Crystal, Space group, Theory, Result
C₁₆H₉NO₂S, P-1, r2SCAN+rVV10, "electrons per atom (filled shells, C 2p) 2.7; band centre from the valence band top (filled shells, C 2p) -5.15 eV; electrons per atom (filled shells, H 1s) 0.7; band centre from the valence band top (filled shells, H 1s) -5.92 eV; electrons per atom (filled shells, O 2p) 4.4; band centre from the valence band top (filled shells, O 2p) -4.44 eV"
KLi₆TaO₆, R-3m, DFT-r2SCAN, isochoric specific heat at 298 K 0.702 J/(g K)